Computed values

At the PET-MAD-S 1.6 (machine-learned potential) level, NbVO5 in Pmn21 (+2.4% biaxial strain in the (001) plane, other dimensions held) shows a strain energy per atom of 10.00 meV/atom and an average in-plane stress (tensile positive) of 4.741 GPa.

At the PBEsol level, Fe3Ni2Si3 in P63/mcm shows a density ρ of 6.99 g/cc, an energy relative to the most stable decomposition products of 90 meV/atom and a Fermi-level density of states of 0.58 per eV per atom.

According to r2SCAN, CoZr6N4 in Cmcm has an elastic constant C44 of 110 GPa, an elastic constant C55 of 131 GPa and an elastic constant C66 of 142 GPa.

According to optB88-vdW, Ge3Si in P3m1 has a formation energy per atom of 0.04 eV per atom.

According to r²SCAN+rVV10, CuGeAsTe in R3m has a modulus of rigidity of 21 GPa and an elastic modulus of 57 GPa.

According to r2SCAN, the (001) surface of Ca3CrN3 in Cmcm (5.0 Å film) has a mean nearest-neighbour (NN) spacing of 2.028 Å, a film thickness (nucleus to nucleus) of 2.618 Å and a smallest interatomic separation of 1.734 Å.

At the HSE06 level, Ba2UPuO6 in I4/m shows a calculated smallest valence-to-conduction band separation at the same k-point of 2.49 eV.

According to r2SCAN, dolomite-type MgSn(BO3)2 has a mean atoms-in-molecules (AIM) charge on Mg of 1.78 e, a mean atoms-in-molecules (AIM) charge on Sn of 2.65 e, a mean atoms-in-molecules (AIM) charge on B of 2.42 e and a mean atoms-in-molecules (AIM) charge on O of -1.55 e.

According to r2SCAN, Sr2Ag5Ga3 in P-4m2 has an imaginary part of the interband dielectric function at 3 eV of 5.6 and an imaginary part of the interband dielectric function at 5 eV of 4.8.

At the r2SCAN level, Ge6SiO8 in P63mc shows a magnetization M of 0.00 μ_B/atom.

At the r2SCAN level, half-Heusler ScNiBi in F-43m shows an elastic constant C11 of 189 GPa, an elastic constant C12 of 55.0 GPa and an elastic constant C44 of 57.6 GPa.

According to r2SCAN, a configurationally random alloy of CoIrAl9 in P21/c has a volume per atom of 15.4 A^3/atom.

At the r2SCAN level, Ca4SnS5 in I4 (temperature: 300 K) shows a lattice component of thermal conductivity (κ_l) of 4.5 W/(m K), a κ_L (isotopically pure) of 4.5 W/(m K), a κ_lat (grain size 100 nm) of 3.3 W/(m K), a phonon thermal diffusivity D_ph of 2.7 mm²/s, a heat capacity at constant volume (C_v) of 1.64 MJ/(m³ K) and an anharmonic linewidth/frequency (heat-capacity-weighted, %) of 1.9.

According to r²SCAN+SOC, lambda-manganese dioxide has an orbital contribution to the Mn magnetic moment with spins oriented along the a axis of -0.014 Bohr magnetons and an orbital contribution to the O magnetic moment with spins oriented along the a axis of 0.002 Bohr magnetons.

At the PET-OMat-S (machine-learned potential) level, Ti3RhAl3Sn2 in P-62m shows a softest optical mode frequency at q = 0 (negative if unstable) of 94.68 cm^-1.

At the HSE06 level, PdNiSi4 in R-3m shows a calculated E_gap of 0.00 eV.

According to r2SCAN, Ru2CoCu5 in P3m1 has a calculated E_gap of 0.00 eV.

According to r²SCAN+rVV10, CaMg2Bi2 in P-3m1 (remark: without LO-TO splitting) has an ω_max(Γ) of 242 cm^-1.

At the PBEsol level, copper(II) tantalate(001) surface in P-1 (5.9 Å thick film) (remark: not the ground state) shows a surface ionization potential of 4.97 eV.

At the r²SCAN+rVV10 shifted to the HSE06 gap level, KRuHCl6 in P-1 shows a RI (long-wavelength limit) of 2.12, an ε_inf of 4.51, a long-wavelength Δn of 0.296, a birefringence value (Δn) at λ = 589 nm of 1.611, a direct absorption edge (α = 1 μm⁻¹) of 1.71 eV and a calculated absorption onset relative to the band gap of 0.07 eV.

According to r²SCAN+U+rVV10, Cs3TlMn2Br9 in P-3m1 has a magnetization M of 0.00 μ_B/atom.

At the r²SCAN with HSE06 band edges level, a gallium-on-aluminum antisite (Ga_Al) in luzonite Ga3AlAs4 (Δμ at the growth limit of lowest defect ΔH_f) shows a formation energy with the Fermi level at midgap of -0.03 eV.

At the r2SCAN level, La4O4Se2S in Amm2 shows an elastic constant C44 of 45.1 GPa, an elastic constant C55 of 15.0 GPa and an elastic constant C66 of 46.9 GPa.

At the DD-RSH-CAM, as a correction to r²SCAN level, TlGaO3(11-20) surface in P63/mmc (against: water) shows a surface DD-RSH-CAM ionization potential of 7.42 eV and a surface EA (DD-RSH-CAM) of 4.82 eV.

According to HSE06, SrCaRh4Sn4 in Cmmm has a softest optical mode frequency at q = 0 (negative if unstable) of 54.66 cm^-1.

At the r2SCAN level, Ag6SnBi in P-6m2 shows a mean atoms-in-molecules (AIM) charge on Ag of -0.05 e, a mean atoms-in-molecules (AIM) charge on Sn of 0.20 e and a mean atoms-in-molecules (AIM) charge on Bi of 0.12 e.

According to PBEsol, magnesium sulphide in P42/mnm has a softest optical mode frequency at q = 0 (negative if unstable) of 40.23 cm^-1, a κ_l,avg (300 K) of 14.34 W/(m K), an in-plane (⊥ c) lattice thermal conductivity at 300 K of 12.94 W/(m K), a c-axis lattice thermal conductivity at 300 K of 17.15 W/(m K) and a κ_l,avg (300 K, no isotope scattering) of 14.72 W/(m K).

At the r²SCAN+U level, NiSO4 in Pmn21 (at 300 K) shows an upper cut-off frequency enclosing 50% of the integrated spectral thermal conductivity κ(ω) of 77 cm^-1 and an upper cut-off frequency enclosing 90% of the integrated spectral thermal conductivity κ(ω) of 164 cm^-1.

According to AM05, Cu3AuSn2 in P-3m1 has a near-Fermi-level density of states (DOS, window half-width ≈ 0.2 eV) of 0.346 states/eV per atom.

According to r2SCAN, the (120) surface of NaFeO2 in Fdd2 has a surface energy σ of 0.74 J m⁻².

According to r2SCAN, CaYB12 in P4/mmm has a formation energy per atom of -0.48 eV per atom.

At the r²SCAN shifted to the HSE06 gap level, LaMg3P3 in R-3 shows a RI (long-wavelength limit) of 2.83, an ε_inf of 7.98, a refractive index at a wavelength of 589 nm of 3.32, a long-wavelength Δn of 0.113, a birefringence value (Δn) at λ = 589 nm of 0.297 and a direct absorption edge (α = 1 μm⁻¹) of 2.31 eV.